Calculated properties

## Ge4 Ir1 La2 Ru1 (space group Amm2)
r2SCAN results
C44: 42.3 GPa
C55: 46.1 GPa
C66: 17.0 GPa

## quadruple perovskite TbCu3Fe4O12
r²SCAN+U results
C11: 347 GPa
C12: 144 GPa
C44: 104 GPa

## Ca3 Ge1 S4 (space group Pmm2)
r2SCAN results
C44: 26.4 GPa
C55: 51.5 GPa
C66: 29.7 GPa

## Br6 Cs3 In1 Rb2 (space group C2/m)
r²SCAN+rVV10 results
C44: 16.3 GPa
C55: 4.7 GPa
C66: 3.3 GPa
C15: 6.0 GPa
C25: -3.3 GPa
C35: -3.0 GPa

## C10H7NS (space group P-1)
r²SCAN+rVV10 results
C45: -3.8 GPa
C46: -1.2 GPa
C56: 2.2 GPa

## Ca3 N5 Y3 (space group P-1)
r2SCAN results
C24: -1.5 GPa
C25: -4.4 GPa
C26: 0.6 GPa
C34: 4.9 GPa
C35: 14.9 GPa
C36: -8.1 GPa

## Y2Mn2C3 (space group C2/m)
r2SCAN results
C44: 51.5 GPa
C55: 94.5 GPa
C66: 94.7 GPa
C15: -20.6 GPa
C25: 18.1 GPa
C35: 33.0 GPa

## Nb3 O10 U1 (space group Fddd)
r²SCAN+U results
C44: 44.6 GPa
C55: 45.1 GPa
C66: 77.6 GPa